NiTe (nickel telluride) (R3m, #160), lattice fixed to that of PdTe
functional: PBEsol+DMFT
Sommerfeld parameter γ: 4.506 mJ/(mol K²)

La-Ni-Cu compound LaNi3Cu2 (Cmmm, #65)
functional: r²SCAN
energy above the convex hull: 0.0 meV per atom
cohesive energy (E_coh): 4.50 eV per atom
electronic density of states at the Fermi level N(EF): 0.50 per eV per atom
bare Sommerfeld coefficient: 7.14 mJ/(mol K²)
theoretical density: 8.48 g/cm3
observed: LaNi3Cu2 (Haucke compound, P6/mmm): Sommerfeld coefficient 16.14 mJ/(mol K²) (polycrystal, low-temperature calorimetry)

ScSbO4 (P21/c, #14)
functional: r²SCAN
isochoric heat capacity CV at T = 50 K: 10.2 J/(mol K)
isochoric heat capacity CV at T = 100 K: 37.8 J/(mol K)
isochoric heat capacity CV at T = 200 K: 83.4 J/(mol K)
isochoric heat capacity CV at T = 298 K: 109.8 J/(mol K)
isochoric heat capacity CV at T = 600 K: 136.8 J/(mol K)
isochoric heat capacity CV at T = 1000 K: 144.6 J/(mol K)

Zr-Zn-Al compound ZrZnAl (P63/mmc, #194)
functional: r²SCAN
energy above the convex hull: 15 meV per atom
cohesive energy (E_coh): 4.09 eV per atom
electronic density of states at the Fermi level N(EF): 0.33 per eV per atom
bare Sommerfeld coefficient: 2.34 mJ/(mol K²)
theoretical density: 5.83 g/cm3

Ac5Mo2O12 (C2/m)
functional: r²SCAN+U
energy above the convex hull: 7 meV per atom
electronic density of states at the Fermi level N(EF): 0.06 per eV per atom
bare Sommerfeld coefficient: 2.9 mJ/(mol K²)
theoretical density: 7.83 g/cm3
formation enthalpy with spin-orbit coupling: -3.222 eV per atom

Rh-Pd-Pt compound Rh6PdPt (P4/mmm, #123)
functional: r²SCAN
energy above the convex hull: 54 meV per atom
cohesive energy (E_coh): 5.26 eV per atom
electronic density of states at the Fermi level N(EF): 1.61 per eV per atom
bare Sommerfeld coefficient: 30.40 mJ/(mol K²)
theoretical density: 13.57 g/cm3
formation enthalpy with spin-orbit coupling: 0.036 eV per atom

Sc-Pt-Zn compound ScPtZn2 (Fm-3m, #225)
functional: r²SCAN
energy above the convex hull: 53 meV per atom
cohesive energy (E_coh): 3.89 eV per atom
electronic density of states at the Fermi level N(EF): 0.32 per eV per atom
bare Sommerfeld coefficient: 3.04 mJ/(mol K²)
theoretical density: 10.1 g/cm3
formation enthalpy with spin-orbit coupling: -0.720 eV per atom

Zr-Ag-Au compound Zr2AgAu (Pmma, #51)
functional: r²SCAN
energy above the convex hull: 0.0 meV per atom
cohesive energy (E_coh): 4.79 eV per atom
electronic density of states at the Fermi level N(EF): 0.54 per eV per atom
bare Sommerfeld coefficient: 5.08 mJ/(mol K²)
theoretical density: 10.15 g/cm3
formation enthalpy with spin-orbit coupling: -0.385 eV per atom

AuAsO3 (C2/m, #12)
functional: r²SCAN
S_vib at 50 K: 11.0 J/(mol K)
S_vib at 100 K: 30.0 J/(mol K)
S_vib at 200 K: 67.0 J/(mol K)
S_vib at 298 K: 99.5 J/(mol K)
S_vib at 600 K: 172.5 J/(mol K)
S_vib at 1000 K: 232.5 J/(mol K)

W-Mo compound WMo2 (Fmmm, #69)
functional: r²SCAN
lowest zone-center optical phonon frequency (negative if imaginary): 132.6 cm^-1
coefficient of linear expansion at 300 K averaged over the three principal axes: 4.771 ×10⁻⁶ K⁻¹
thermodynamic Grüneisen parameter γth at 300 K: 1.662
isobaric heat capacity at 300 K: 71.40 J/(mol K)
298.15 K entropy: 89.01 J/(mol K)

LaRuB4 (lanthanum ruthenium boride) (Pbam, #55)
functional: r²SCAN
energy above the convex hull: 95 meV per atom
cohesive energy (E_coh): 6.35 eV per atom
electronic density of states at the Fermi level N(EF): 0.12 per eV per atom
bare Sommerfeld coefficient: 1.68 mJ/(mol K²)
theoretical density: 7.03 g/cm3

Pr2TaNbO8 (C2)
functional: first-order quasi-harmonic phonons in HSE06 (with r²SCAN's k-mesh correction)
coefficient of linear thermal expansion αL at 300 K, averaged over directions (HSE06 hybrid functional): 14.5 ×10⁻⁶ K⁻¹
mean linear thermal expansion coefficient from 300 to 1000 K calculated with HSE06: 15.5 ×10⁻⁶ K⁻¹
average Grüneisen parameter at 300 K (HSE06): 2.15
HSE06 thermal pressure coefficient at 300 K: 5.03 MPa/K
heat capacity at constant pressure at 300 K by HSE06: 238 J/(mol K)
quasi-harmonic atomic volume at 300 K (HSE06): 13.75 A^3/atom

Sr-Mg-Ag compound SrMg2Ag4 (I4/mmm, #139)
functional: r²SCAN
energy above the convex hull: 17 meV per atom
cohesive energy (E_coh): 2.61 eV per atom
electronic density of states at the Fermi level N(EF): 0.38 per eV per atom
bare Sommerfeld coefficient: 6.23 mJ/(mol K²)
theoretical density: 6.33 g/cm3

Sr2MnAs2 (Ibam)
functional: r²SCAN+rVV10
isochoric heat capacity CV at T = 50 K: 48.0 J/(mol K)
isochoric heat capacity CV at T = 100 K: 91.5 J/(mol K)
isochoric heat capacity CV at T = 200 K: 114.5 J/(mol K)
isochoric heat capacity CV at T = 298 K: 120.0 J/(mol K)
isochoric heat capacity CV at T = 600 K: 123.5 J/(mol K)
isochoric heat capacity CV at T = 1000 K: 124.5 J/(mol K)

Ba3Se2S (P-3m1, #164)
functional: r²SCAN+rVV10
isochoric heat capacity CV at T = 50 K: 73.8 J/(mol K)
isochoric heat capacity CV at T = 100 K: 120.6 J/(mol K)
isochoric heat capacity CV at T = 200 K: 141.0 J/(mol K)
isochoric heat capacity CV at T = 298 K: 145.8 J/(mol K)
isochoric heat capacity CV at T = 600 K: 148.8 J/(mol K)
isochoric heat capacity CV at T = 1000 K: 149.4 J/(mol K)

Ba2TaO4 (barium tantalum oxide) (I4/mmm, #139)
functional: r²SCAN
energy above the convex hull: 37 meV per atom
cohesive energy (E_coh): 6.39 eV per atom
electronic density of states at the Fermi level N(EF): 0.29 per eV per atom
bare Sommerfeld coefficient: 4.69 mJ/(mol K²)
theoretical density: 7.70 g/cm3
formation enthalpy with spin-orbit coupling: -3.048 eV per atom

Sc-Zr-Co-Pt compound ScZrCoPt (F-43m, #216)
functional: r²SCAN
energy above the convex hull: 70 meV per atom
cohesive energy (E_coh): 5.78 eV per atom
electronic density of states at the Fermi level N(EF): 0.57 per eV per atom
bare Sommerfeld coefficient: 5.36 mJ/(mol K²)
theoretical density: 9.33 g/cm3
formation enthalpy with spin-orbit coupling: -0.748 eV per atom

GaSi3C3N (Pm, #6)
functional: r²SCAN
isochoric heat capacity CV at T = 50 K: 4.8 J/(mol K)
isochoric heat capacity CV at T = 100 K: 25.6 J/(mol K)
isochoric heat capacity CV at T = 200 K: 74.4 J/(mol K)
isochoric heat capacity CV at T = 298 K: 113.6 J/(mol K)
isochoric heat capacity CV at T = 600 K: 168.8 J/(mol K)
isochoric heat capacity CV at T = 1000 K: 187.2 J/(mol K)

Mg(VO)2(PO4)2 (P21/c)
functional: r²SCAN+U
S_vib at 50 K: 8 J/(mol K)
S_vib at 100 K: 42 J/(mol K)
S_vib at 200 K: 134 J/(mol K)
S_vib at 298 K: 218 J/(mol K)
S_vib at 600 K: 418 J/(mol K)
S_vib at 1000 K: 592 J/(mol K)

Hf4BN2 (Cmcm, #63)
functional: r²SCAN, harmonic, at constant volume
constant-volume heat capacity at 298 K (r2SCAN, harmonic approximation): 144.2 J/(mol K)

La2O2(O2) (Immm, #71)
functional: r²SCAN
isochoric heat capacity CV at T = 50 K: 24.0 J/(mol K)
isochoric heat capacity CV at T = 100 K: 64.2 J/(mol K)
isochoric heat capacity CV at T = 200 K: 108.0 J/(mol K)
isochoric heat capacity CV at T = 298 K: 126.0 J/(mol K)
isochoric heat capacity CV at T = 600 K: 142.2 J/(mol K)
isochoric heat capacity CV at T = 1000 K: 147.0 J/(mol K)

Zr4NiGe (zirconium nickel germanide) (P4/mcc, #124), at 6 GPa
functional: PBEsol+DMFT
Sommerfeld parameter γ: 14.646 mJ/(mol K²)

LaRuOsSi2 (lanthanum ruthenium osmium silicide) (I-4m2, #119)
functional: r²SCAN, quasi-harmonic to first order, at constant pressure, with the electrons' part, if any
CP (r²SCAN, T = 300 K): 113.5 J/(mol K)

TiVMoCo (F-43m)
functional: r²SCAN
energy above the convex hull: 102 meV per atom
cohesive energy (E_coh): 5.10 eV per atom
electronic density of states at the Fermi level N(EF): 0.39 per eV per atom
bare Sommerfeld coefficient: 3.64 mJ/(mol K²)
theoretical density: 7.75 g/cm3